- wurtzite AlN (space group P6_3mc, hexagonal), magnesium-on-aluminum substitution (Mg(Al)): r²SCAN (0/1-) thermodynamic transition level above the valence band edge 0.29 eV; vs experiment: AlN (P63mc): defect level above the valence band 530 meV, or 0.53 eV (for Mg, acceptor)
- AgCu2PS4 (space group Pmn2_1, orthorhombic), chlorine-on-sulfur substitution (Cl(S)), Wyckoff site 4b, x = 0.22, y = 0.66, z = 0.63: HSE06 (remark: further charges may be stable) (1+/1-) thermodynamic transition level above the valence band edge 1.08 eV, (1+/1-) thermodynamic transition level below the conduction band edge 1.34 eV
- melilite-type Ba2ZnGe2O7, lithium-on-zinc substitution (Li(Zn)): r²SCAN with HSE06 band edges (1+/0) thermodynamic transition level above the valence band edge 0.25 eV, (1+/0) thermodynamic transition level below the conduction band edge 4.79 eV, (0/1-) thermodynamic transition level above the valence band edge 1.15 eV, (0/1-) thermodynamic transition level below the conduction band edge 3.89 eV
- Ca4LaO(BO3)3 (space group Cm, monoclinic), magnesium-on-lanthanum substitution (Mg(La)): r²SCAN with HSE06 band edges (0/1-) thermodynamic transition level above the valence band edge 1.46 eV, (0/1-) thermodynamic transition level below the conduction band edge 4.60 eV
- Ti2SnO6 (space group P-31m, trigonal), missing titanium atom (v(Ti)): r²SCAN with HSE06 band edges (remark: further charges may be stable) (2+/1+) thermodynamic transition level above the valence band edge 0.05 eV, (2+/1+) thermodynamic transition level below the conduction band edge 3.43 eV, (1+/0) thermodynamic transition level above the valence band edge 1.36 eV, (1+/0) thermodynamic transition level below the conduction band edge 2.11 eV, (0/2-) thermodynamic transition level above the valence band edge 1.40 eV, (0/2-) thermodynamic transition level below the conduction band edge 2.07 eV
- BiInS3 (space group Pnma, orthorhombic), vanadium-on-indium substitution: HSE06 (2+/1+) thermodynamic transition level above the valence band edge 0.28 eV, (2+/1+) thermodynamic transition level below the conduction band edge 1.90 eV, (1+/0) thermodynamic transition level above the valence band edge 0.47 eV, (1+/0) thermodynamic transition level below the conduction band edge 1.70 eV, (0/1-) thermodynamic transition level above the valence band edge 1.66 eV, (0/1-) thermodynamic transition level below the conduction band edge 0.52 eV
- Sr2Sc2(B2O5)(BO3)2 (space group P-1, triclinic), missing strontium atom (v(Sr)): r²SCAN with HSE06 band edges (remark: further charges may be stable) (1-/2-) thermodynamic transition level above the valence band edge 1.95 eV, (1-/2-) thermodynamic transition level below the conduction band edge 4.52 eV
- BaCa2(CO3)2F2 (space group Cmcm), interstitial H: HSE06 (1+/1-) thermodynamic transition level above the valence band edge 3.89 eV, (1+/1-) thermodynamic transition level below the conduction band edge 2.89 eV
- AgPO3 (space group P2_1/c, monoclinic), oxygen self-interstitial (O(i)): r²SCAN with HSE06 band edges (remark: further charges may be stable) (1-/2-) thermodynamic transition level above the valence band edge 2.38 eV, (1-/2-) thermodynamic transition level below the conduction band edge 1.44 eV
- scheelite-type DyNbO4, fluorine-on-oxygen substitution (F(O)): r²SCAN with HSE06 band edges (remark: 4f levels left out) (1+/0) thermodynamic transition level above the valence band edge 4.12 eV, (1+/0) thermodynamic transition level below the conduction band edge 1.34 eV
- Mg4P6N12S (space group I-43m), N vacancy: DD-RSH-CAM (3+/1+) thermodynamic transition level above the valence band edge 1.48 eV, (3+/1+) thermodynamic transition level below the conduction band edge 6.08 eV, (1+/0) thermodynamic transition level above the valence band edge 3.97 eV, (1+/0) thermodynamic transition level below the conduction band edge 3.59 eV, (0/1-) thermodynamic transition level above the valence band edge 4.10 eV, (0/1-) thermodynamic transition level below the conduction band edge 3.46 eV
- BeCdSn2As4 (space group I-4, tetragonal), tin on the beryllium site (Sn(Be)): HSE06 (remark: further charges may be stable) (2+/1+) thermodynamic transition level above the valence band edge 0.81 eV, (2+/1+) thermodynamic transition level below the conduction band edge 0.02 eV, (1+/0) thermodynamic transition level above the valence band edge 0.83 eV, (1+/0) thermodynamic transition level below the conduction band edge 0.00 eV